DFT results

Crystal	Symmetry	Functional	Result
In6Se5S	Cm	MACE-MPA-0+D3(BJ) (machine-learned potential)	unit-cell volume 711.5 Å³; number of formula units Z 2
cubic GaN	-	PBEsol	cell volume 91.03 Å³; number of atoms in the cell 8
CdHg5S2Te4	P3m1	r²SCAN	volume of the unit cell 385.9 Å³; number of formula units Z 1; volume per atom 32.16 Å³
La$_3$CuN$_3$	P4/mmm	PBEsol	unit-cell volume 120.6 Å³; number of atoms in the cell 7
Ga3Al2P4Bi	R3m	HSE06	unit cell volume (hexagonal axes) 672.7 Å³; number of formula units Z 3
ScGa$_2$Al$_3$N$_6$	C2/m	r²SCAN+rVV10	volume of the conventional unit cell 219.0 Å³; number of formula units Z 2; volume per atom 9.125 Å³
cubic RbPbBr$_3$	-	TPSS	unit cell volume 212.7 Å³; number of formula units Z 1; volume per atom 42.54 Å³
LuIn(BO$_3$)$_2$	R-3	r²SCAN	unit cell volume (hexagonal axes) 327.6 Å³; number of atoms in the cell 30; volume per atom 10.92 Å³
pyroxene-type BiGaO$_3$	-	PBEsol	volume of the unit cell 276.4 Å³; number of atoms in the cell 20; volume per atom 13.82 Å³
CaZrTe3	P63/mmc	PBE	unit-cell volume (10 atoms) 326.6 Å³
Ba$_3$SiSe	Pm-3m	SevenNet-0 (machine-learned potential)	unit-cell volume (Z = 1) 217.3 Å³; volume per atom 43.46 Å³
CaTaNb$_2$O$_6$	Amm2	CHGNet 0.3.0 (machine-learned potential)	volume of the conventional unit cell (Z = 2) 241.8 Å³
Pt$_5$AlP	P4/mmm	OFR2	unit cell volume 103.9 Å³; number of formula units Z 1; volume per atom 14.85 Å³
Sc$_2$TaC$_2$H$_2$	R-3m	r²SCAN	conventional cell volume (hexagonal axes) 220.3 Å³; number of formula units Z 3
ScTi$_4$N$_5$	C2/m	r²SCAN	conventional cell volume 196.0 Å³; number of atoms in the cell 20
SnMgO2	P4mm	PBE+D3(BJ)	unit cell volume (4 atoms) 68.37 Å³